DFT results

Formula; Space group; Functional; Cell volume V [Å³]; Number of formula units Z
Ag2B2S2TeSe; C2; SCAN+rVV10; 289.7; 2